Calculated properties

Within r2SCAN+U shifted to the HSE06 gap, monoclinic MnCr<sub>3</sub>(PO<sub>4</sub>)<sub>4</sub> (Pm, no. 6) is found to have a 589 nm refractive index along an indicatrix axis inclined at 32° to a of 1.86, an index of refraction for b-polarized light (589 nm) of 1.87 and a principal index of refraction at λ = 589 nm with vibration direction 33° from c of 1.97. Within r2SCAN+rVV10, trirutile-type Li<sub>2</sub>TiF<sub>6</sub> is found to have a magnetic moment per atom of 0.00 μB/atom. Within DFT (r2SCAN), rhombohedral Mg<sub>3</sub>Ni<sub>4</sub>ScTi<sub>8</sub>O<sub>24</sub> (R-3, no. 148) is found to have an enthalpy of formation of -2.89 eV per atom. cubic CdY<sub>2</sub>Ag (Fm-3m, no. 225) was studied in HSE12s, where its theoretical VBM–CBM gap equals 0.00 eV. Within r2SCAN with HSE06 band edges, an aluminum-for-tin substitution (AlSn) in orthorhombic TiSn<sub>3</sub>O<sub>8</sub> (Immm, no. 71) (Wyck. 2b, frac. coords. 0 0.5 0.5) is found to have a zero-phonon line energy E<sub>ZPL</sub> for capture of an electron by the defect with charge 0 of 3.01 eV, an E<sub>rel</sub> (e⁻ capture at q = 0) of 1.14 eV, a ⟨ħω⟩ (e⁻ capture, initial q = 0) of 54 meV, a Huang–Rhys factor (lower bound) for electron capture in the 0 charge state of 21.2, a classical barrier height E<sub>b</sub> for radiationless electron capture at defect charge 0 of 0.77 eV and a peak photon energy emitted if electron capture by the 0 charge state is radiative of 1.87 eV. Within DFT (r2SCAN), tetragonal KCoO<sub>2</sub> (P4/nmm, no. 129) ((001) plane strained biaxially by +2%) (remark: not the ground state; doubtful: two programs disagree under PBEsol) is found to have a lowest zone-center optical phonon frequency (negative if imaginary) of 99.03 cm⁻¹. monoclinic As<sub>2</sub>OS<sub>2</sub> (C2/m, no. 12) was studied in r2SCAN+D3(BJ), where its cell volume per atom equals 18.9 A^3/atom. Within DFT (r2SCAN), cubic Si<sub>7</sub>C (P-43m, no. 215) is found to have a r²SCAN fraction of the positive part of CTE(300 K) compensated by modes with γ<sub>i</sub> < 0 of 15 % and a direction-averaged CLTE at 300 K (full QHA with r2SCAN) of 3.3 ppm/K. LiAc2BiO6 (P21/c) was studied in r2SCAN + spin-orbit coupling, where its SOC-induced valence-band spin splitting equals 0.00 meV, its VB spin-splitting coefficient α equals 0.00 eV Å, its CB spin splitting equals 0.00 meV and its spin-splitting strength α in the conduction band equals 0.00 eV Å. Within r2SCAN + spin-orbit coupling, holes in BaAgScSe2S (Cmcm) is found to have an absolute Seebeck coefficient S(T = 600 K) at doping level N = 1e+18 cm⁻³ of 554 μV K⁻¹, an absolute Seebeck coefficient S(T = 600 K) at doping level N = 1e+19 cm⁻³ of 359 μV K⁻¹, an absolute Seebeck coefficient S(T = 600 K) at doping level N = 1e+20 cm⁻³ of 186 μV K⁻¹ and an absolute Seebeck coefficient S(T = 600 K) at doping level N = 1e+21 cm⁻³ of 80 μV K⁻¹. trigonal La<sub>2</sub>Pd<sub>4</sub>InAl (P-3m1, no. 164) was studied in DFT (r2SCAN), where its density of electronic states at ε<sub>F</sub> equals 0.48 per eV per atom. trigonal Ba<sub>3</sub>CdTa<sub>2</sub>O<sub>9</sub> (P-3m1, no. 164) was studied in DFT (r2SCAN), where its static dielectric constant equals 45.5. Within G0W0@r2SCAN, orthorhombic Cs<sub>2</sub>LiGaAs<sub>2</sub> (Ibam, no. 72) (start: r²SCAN) is found to have a minimum direct band gap E<sub>g</sub> (G0W0 on r2SCAN) of 2.15 eV and a difference between the direct and fundamental band gaps (G0W0 from r2SCAN) of 0.08 eV. orthorhombic Li<sub>2</sub>MgSbS<sub>4</sub> (Imma, no. 74) was studied in DFT (r2SCAN), where its mean atoms-in-molecules (AIM) basin volume for Li equals 3.7 Å3, its mean atoms-in-molecules (AIM) basin volume for Mg equals 5.7 Å3, its mean atoms-in-molecules (AIM) basin volume for Sb equals 16.9 Å3 and its mean atoms-in-molecules (AIM) basin volume for S equals 29.1 Å3. Within DFT (r2SCAN), Ca4Ga2Ge5 (P2/m) is found to have a mean atoms-in-molecules (AIM) basin volume for Ca of 14.7 Å3, a mean atoms-in-molecules (AIM) basin volume for Ga of 24.4 Å3 and a mean atoms-in-molecules (AIM) basin volume for Ge of 29.1 Å3. Within DFT (r2SCAN), tetragonal Zr<sub>2</sub>Ti<sub>2</sub>GeSi (P4mm, no. 99) is found to have a per-atom electron population of the occupied Ge(4p) states of 3.2, a mean energy of the filled germanium 4p states measured from the Fermi level of -2.79 eV, a per-atom electron population of the occupied Si(3p) states of 3.2 and a mean energy of the filled silicon 3p states measured from the Fermi level of -2.75 eV. trigonal LiAu<sub>2</sub>ZnAl (P3m1, no. 156) was studied in SevenNet-0 (machine-learned potential), where its lowest zone-center optical phonon frequency (negative if imaginary) equals 47.39 cm⁻¹. NH4F·NH3 (Pca21) was studied in r2SCAN+rVV10, where its mass-specific isochoric heat capacity at 298 K equals 1.86 J/(g K). a-Ge<sub>0.5</sub>As<sub>0.14</sub>Te<sub>0.26</sub>Se<sub>0.1</sub> was studied in r2SCAN+rVV10 (remark: a learned potential made the glass; this method failed its lab check; its conductivities tend to be low), where its κ<sub>AF</sub> at 600 K equals 0.190 W/mK. Tl2Ba2Ca3Cu4O12 (I4/mmm) was studied in hybrid DFT (HSE06), where its theoretical direct gap E<sub>g</sub>^dir equals 0.72 eV. tetragonal YNi<sub>2</sub>Ga<sub>2</sub> (I4/mmm, no. 139) was studied in DFT (r2SCAN), where its plasma energy equals 5.84 eV, its √⟨v_F²⟩ equals 5.88 ×10⁵ m/s, its λ × ρ<sub>0</sub> equals 8.75 ×10⁻¹⁶ Ω m², its ħω_p,min equals 4.35 eV, its max. plasma freq. equals 6.45 eV and its ρλ product along the best axis equals 7.10 ×10⁻¹⁶ Ω m². a film of Rb<sub>2</sub>O (110) on Sb<sub>2</sub>Se<sub>3</sub> (100), coincidence cell 2 was studied in r2SCAN+rVV10 with HSE06 band edges, where its valence band discontinuity ΔE<sub>v</sub> (positive if higher in Rb<sub>2</sub>O) equals 0.581 eV and its conduction band discontinuity ΔE<sub>c</sub> (positive if higher in Rb<sub>2</sub>O) equals 1.99 eV. Within DFT (r2SCAN), Pd7GaTe2 (I4/mmm) is found to have a volume-normalized absorption cross section of a small nanosphere in water (400–700 nm) of 19 μm²/μm³ and a volume-normalized absorption cross section of a small nanosphere in water (700–1350 nm) of 3.8 μm²/μm³. SrCu2O3 (Cmmm) (at 5 GPa) was studied in vdW-DF-C09, where its density of electronic states g(E) within roughly 0.4 eV on either side of the Fermi level equals 0.309 states/eV per atom.